Compound	Symmetry	Method	Result
Pb3Cd2S5	R3m	rev-vdW-DF2	unit-cell volume (hexagonal axes) 802.1 Å³; number of formula units Z 3
LiCu₂F₆	C2, no. 5	DFT (r2SCAN)	unit cell volume (18 atoms) 181.1 Å³